Simulation summary

## monoclinic Cu$_{2}$Te [C2/m]
DFT (LDA) results
conventional cell volume (Z = 4): 210.6 Å³